Computed values

## TeSe$_{5}$ in C2, H interstitial
r2SCAN+rVV10, against HSE06's band edges results
defect's deepest level, from the nearer band edge: 0.66 eV
defect's donor level, below the conduction-band bottom: 0.66 eV
defect's acceptor level, above the valence-band top: 0.72 eV
formation energy of interstitial H⁺ at the valence-band top: 0.90 eV

## La$_{3}$Ga$_{5}$O$_{12}$ in Ia-3d, Al interstitial
r2SCAN, against HSE06's band edges results
defect's deepest level, from the nearer band edge: 1.11 eV